At the PBE level, orthorhombic NbReNi2B2 (Pmn2_1) shows a net moment per formula unit of 0.00 μB.
At the r2SCAN level, rhombohedral Ti2Be2C3 (R-3m) shows a net moment per formula unit of 0.00 μB.
At the RPBE level, hexagonal Mn2P (P-62m) shows a net moment per formula unit of 3.82 μB.
According to r2SCAN, hexagonal MnIn (P6/mmm) (remark: another spin order may be lower) has a net moment per formula unit of 3.67 μB.
According to HSEsol, monoclinic CsBaBr3 (C2/m) has a net moment per formula unit of 0.00 μB.
According to r2SCAN, orthorhombic Ti3WAlCo (Amm2) (remark: another spin order may be lower) has a net moment per formula unit of 0.70 μB.
According to PBE+D3, β-FeSO4 (remark: D3 may have made this false; in its own antiferromagnetic order) has a net moment per formula unit of 0.00 μB.
At the r2SCAN+rVV10 level, CsHgBr2Cl (P4/mbm) shows a net moment per formula unit of 0.00 μB.
According to PBE+U, cubic EuCoZn12 (Fm-3c) (remark: another spin order may be lower) has a net moment per formula unit of 7.41 μB.
According to r2SCAN, PtTi3Se6 (R-3) has a net moment per formula unit of 0.00 μB.
At the r2SCAN level, monoclinic CsAlSe2 (C2/c) shows a net moment per formula unit of 0.00 μB.
At the PBE level, monoclinic Fe3Ni5 (Pm) (remark: another spin order may be lower) shows a net moment per formula unit of 11.00 μB.
According to r2SCAN, Pt2Si (I4/mmm) has a net moment per formula unit of 0.00 μB.
At the r2SCAN level, Li3Au (Fm-3m) shows a net moment per formula unit of 0.00 μB.
At the vdW-DF-cx level, rhombohedral PbSi4Te4Se (R3m) shows a net moment per formula unit of 0.00 μB.
At the r2SCAN+rVV10 level, In2CrTe4 (P-3m1) shows a net moment per formula unit of 3.94 μB.